CuBaOH (space group P4/nmm) by r2SCAN meta-GGA → ρ 6.356 g cm⁻³, nearest-neighbor distance averaged over all atoms 2.174 Å, unit-cell edge length a 3.784 Å, c 7.949 Å, average of the 5 shortest interatomic distances from the Cu site 1.991 Å
orthorhombic silver gold chromium sulfide (Ag2AuCrS4) (space group Pbam) by r2SCAN meta-GGA → ρ 6.19 g cm⁻³, energy relative to competing phases 25 meV per atom, cohesive energy (E<sub>coh</sub>) 3.47 eV atom⁻¹
CaReBr<sub>5</sub>Cl (space group P1) by r2SCAN+rVV10 (remark: not the ground state) → ρ 4.532 g cm⁻³, nearest-neighbor distance averaged over all atoms 2.511 Å, unit-cell edge length a 6.485 Å, lattice constant b 6.745 Å, c 6.799 Å, average of the 6 shortest interatomic distances from the Re site 2.501 Å
CoAlO<sub>3</sub> (space group R3c) by r2SCAN+U → ρ 5.22 g cm⁻³, energy relative to competing phases 24 meV per atom
Ca<sub>4</sub>ReN<sub>4</sub> (space group P-1) by DFT (PBEsol) → ρ 4.99 g cm⁻³, energy relative to competing phases 57 meV per atom, total density of states (TDOS) at E<sub>F</sub> 0.41 per eV per atom
Mg3Ta2N5 (space group C2/m) by r2SCAN meta-GGA → ρ 8.18 g cm⁻³, cohesive energy (E<sub>coh</sub>) 5.80 eV atom⁻¹, total density of states (TDOS) at E<sub>F</sub> 0.137 per eV per atom
melt-quenched amorphous SiO<sub>2</sub>–Al<sub>2</sub>O<sub>3</sub>–MgO (83.1 mol% SiO<sub>2</sub>, 9.3 mol% Al<sub>2</sub>O<sub>3</sub>, 7.7 mol% MgO) by a learned potential → mass density 2.286 g cm⁻³, total atomic number density 68.536 atoms/nm³, coordination number averaged over all cations 4.066
Cs3Ga9Al4As10 (space group Pm-3) by r2SCAN+rVV10 → ρ 4.94 g cm⁻³, energy relative to competing phases 73 meV per atom, cohesive energy (E<sub>coh</sub>) 3.32 eV atom⁻¹